First-principles data

According to HSE06 hybrid DFT, the point defect Sb_Sn in 2H-SnS2 in P-3m1, no. 164 has a (0/+1) CTL above the VBM of 1.59 eV, a (0/+1) CTL below the CBM of 0.80 eV, a (-1/0) CTL above the VBM of 1.78 eV and a (-1/0) CTL below the CBM of 0.62 eV.
According to r2SCAN meta-GGA, rhombohedral Al2ScCON in R-3m, no. 166 has a u_rms,∥c(Sc, 298 K) of 0.088 Å, a Sc RMS displacement ⊥ c at 298 K of 0.056 Å, a u_rms,∥c(Al, 298 K) of 0.061 Å, an Al RMS displacement ⊥ c at 298 K of 0.057 Å, a u_rms,∥c(C, 298 K) of 0.072 Å and a C RMS displacement ⊥ c at 298 K of 0.057 Å.
At the DD-RSH-CAM level, interstitial N in Ca3AsN in Pnma (remark: further charges may be stable) shows a (-1/+1) CTL above the VBM of 0.75 eV and a (-1/+1) CTL below the CBM of 1.17 eV.
According to r2SCAN+rVV10, monoclinic W2AgO2F9 in P2/c, no. 13 has an energy per unit area required to peel a layer from the bulk of 19.2 meV/Å², an exfoliation energy of 35 meV/atom and an ionisation energy of the monolayer of 8.67 eV.
According to r2SCAN meta-GGA, orthorhombic Zn6Mg6Ba in Immm, no. 71 has an optical dielectric constant (real part, 633 nm) of -26 and an imaginary relative permittivity (2nk) at 633 nm of 23.
At the r2SCAN meta-GGA level, tetragonal AgPt3Ni2 in P4/mmm, no. 123 shows a CIELAB lightness L* of 85, an a* coordinate in CIELAB color space of 0.00, a color parameter b* of 2 and a C* (CIELAB color) of 2.
According to r2SCAN meta-GGA, orthorhombic IrNi5 in Cmmm, no. 65 has an imaginary part of the interband dielectric function at 3 eV of 14 and an imaginary part of the interband dielectric function at 5 eV of 4.7.
At the r2SCAN+rVV10 level, K4CeAc3S8 in R-3m shows a μ_0M_s of 0.024 T.
At the r2SCAN meta-GGA level, rhombohedral InMgBi2O6 in R3, no. 146 shows a band gap pressure coefficient of -22.4 meV/GPa, a theoretical ∂E_g/∂(ln V) of 2.56 eV, a theoretical volume deformation potential of the minimum direct band gap of -0.55 eV, a d ln μ/d ln V of the magnetic moment μ of 0.15 and a modulus of hydrostatic compression of 114 GPa.
According to r2SCAN meta-GGA, monoclinic Ni5Ce2B4 in C2/m, no. 12 has an enthalpy of formation of -0.5 eV/atom.
At the r2SCAN+U+rVV10 level, monoclinic TiCaKCl6 in C2/c, no. 15 shows a per-atom electron population of the occupied K(3p) states of 6.0, a barycentre of the filled part of the K 3p band referenced to the valence band edge E_v of -12.64 eV, a per-atom electron population of the occupied Ti(3d) states of 2.4, a barycentre of the filled part of the Ti 3d band referenced to the valence band edge E_v of -2.54 eV, a per-atom electron population of the occupied Cl(3p) states of 5.6 and a barycentre of the filled part of the Cl 3p band referenced to the valence band edge E_v of -2.96 eV.
At the r2SCAN meta-GGA level, the (100) surface of Cd4MnS4Se in I-4 (18.3 Å film) shows a net spin moment of 0.5 μ_B/atom.
At the r2SCAN+rVV10 level, P-6m2 MoP(0001) on Pcca BiGaO3(001), fit 2 (remark: this method failed a lab check: work of separation) shows a W_sep of 2.11 J m-2.
At the r2SCAN shifted to the HSE06 gap level, monoclinic NaTeO2Cl in P21/m, no. 11 shows a real part of the refractive index at 589 nm with the electric field 33° off the a axis of 1.85, a refractive index at 589 nm at 21° to the c axis of 2.04 and a refractive index n_b at 589 nm of 2.07.
According to r2SCAN+rVV10, tetragonal Pd7V in I4/mmm, no. 139 (+2% axial strain in the [110] direction) has a density of states within about 0.2 eV of the Fermi energy of 0.883 states/eV per atom.
At the HSE06+SOC level, free carriers (electrons) in triclinic Ga2BaGeSe6 in P1, no. 1 shows a maximum power factor per unit relaxation time (PF/τ) at 300 K of 15 ×10¹⁰ W/(m K² s), a maximum power factor per unit relaxation time (PF/τ) at 600 K of 30 ×10¹⁰ W/(m K² s) and a maximum power factor per unit relaxation time (PF/τ) at 900 K of 35 ×10¹⁰ W/(m K² s).
According to r2SCAN meta-GGA, tetragonal CuMnTi2 in P4/mmm, no. 123 has an unscreened plasma energy of the conduction electrons of 5.27 eV, a minimum principal-axis bare plasma energy ħω_p,min of 5.07 eV, a lowest plasmon frequency of 14.93 eV, a plasmonic quality factor −ε_1/ε_2 at 633 nm of 0.25, a solar absorptance at zero transmittance of 41 % and a T_vis of a 10 nm film of 32 %.
According to PET-OMat-S (machine-learned potential), monoclinic Na4H2O2BrCl in Pm, no. 6 (-2% axial strain in the [010] direction) has a lowest optical phonon frequency at Γ (imaginary shown as negative) of 68.61 cm-1.
At the r2SCAN meta-GGA level, cubic Ni7Cr in Fm-3m, no. 225 shows a plasma frequency of 4.88 eV, a Fermi velocity v_F (rms) of 2.78 ×10⁵ m/s, a ρλ of 6.27 ×10⁻¹⁶ Ω m² and a current spin polarisation P of -2 %.
At the r2SCAN+rVV10 level, monoclinic CH3NH3InI3 in Pm, no. 6 shows a distance between the nearest nitrogen and hydrogen atoms of 1.02 Å, a distance between the nearest hydrogen and carbon atoms of 1.09 Å, a distance between the nearest hydrogen and iodine atoms of 2.72 Å and a distance between the nearest indium and iodine atoms of 3.02 Å.
According to r2SCAN+rVV10, hexagonal Pd2LaSrSb2 in P63/mmc, no. 194 has a plasma frequency of 3.37 eV, a Fermi velocity v_F (rms) of 6.45 ×10⁵ m/s, a ρλ of 29.2 ×10⁻¹⁶ Ω m², a lowest Drude plasma frequency of 0.66 eV, a maximum plasma energy ħω_p of 4.10 eV and a best-axis ρλ of 19.7 ×10⁻¹⁶ Ω m².
According to HSE06+D3(BJ), Mo3SSe4Te in Cm has a theoretical E_g of 1.3 eV.
At the r2SCAN meta-GGA level, hexagonal ZnPd2Mg3Y3 in P-62m, no. 189 shows an optical dielectric constant (real part, 633 nm) of -9.1 and an imaginary relative permittivity (2nk) at 633 nm of 18.
According to r2SCAN+rVV10, monoclinic La4N2TeSe2 in C2/m, no. 12 has an elastic shear modulus of 25.1 GPa, an E of 63.1 GPa, a lateral contraction ratio ν of 0.26, a ρ_calc of 5.66 g/cc, a modulus of hydrostatic compression of 37.9 GPa and a universal elastic anisotropy index of 1.3.
At the HSE06 hybrid DFT level, tetragonal ScLi2BS4 in I-4, no. 82 shows an enthalpy of formation of -1.3 eV/atom.
According to r2SCAN meta-GGA, monoclinic Rh2CsF7 in C2/c, no. 15 has an electric field gradient V_zz at Cs of -3.45 ×10²¹ V/m², an asymmetry parameter of the electric field gradient at Cs of 0.12, a modulus of the cesium nuclear quadrupole coupling e²Qq/h of 0.286 MHz, a highest Cs NQR frequency of 0.061 MHz, an electric field gradient V_zz at Rh of -8.44 ×10²¹ V/m² and an asymmetry parameter of the electric field gradient at Rh of 0.20.
At the r2SCAN meta-GGA level, tetragonal PdNa2H2 in I4/mmm, no. 139 shows a CIELAB lightness L* of 73, an a* coordinate in CIELAB color space of 0.00, a color parameter b* of 6 and a C* (CIELAB color) of 6.
According to r2SCAN+rVV10, orthorhombic GaK2CsSb2 in Ibam, no. 72 has a cell volume per atom of 40 Å³ per atom.
At the r2SCAN+rVV10 level, glassy Se-Te-Sb (39 at.% Te and 13 at.% Sb, balance Se) (remark: a learned potential made the glass) shows a harmonic lattice specific heat C_V at 500 K of 0.238 J/(g K) and a harmonic lattice specific heat C_V at 600 K of 0.239 J/(g K).
According to r2SCAN meta-GGA, cubic double perovskite MoCaBa2O6 has a bulk/shear modulus ratio of 1.80, a speed of longitudinal sound waves of 6.14 km/s, a transverse elastic wave velocity v_t of 3.47 km/s, a Debye sound velocity v_D of 3.86 km/s, a Debye temp. of 468 K and a κ_L,min of 1.2 W/(m K).
According to r2SCAN+U, triclinic CrCa2F8 in P-1, no. 2 has a theoretical min. direct gap of 1.17 eV.
At the DFT (PBEsol) level, BeZn3SeTeS2 in Pmm2 (remark: without LO-TO splitting) shows a highest Γ-point phonon frequency of 507 cm-1.